First-principles data

K2Hf2O5 (space group Pnna) by r2SCAN meta-GGA -> unit-cell volume 540.4 Å³, number of atoms in the cell 36
Zr2AuZn (space group I4/mmm, #139) by r2SCAN meta-GGA -> unit cell volume 152.1 Å³, number of atoms in the cell 8, volume per atom 19.01 Å³
klockmannite copper(II) selenide (space group P63/mmc, #194) by r2SCAN meta-GGA -> volume of the conventional unit cell (Z = 6) 240.4 Å³, volume per atom 20.03 Å³
PbO (lead(II) oxide) (space group P63mc, #186) by rVV10 -> conventional cell volume (Z = 4) 174.2 Å³, volume per atom 21.78 Å³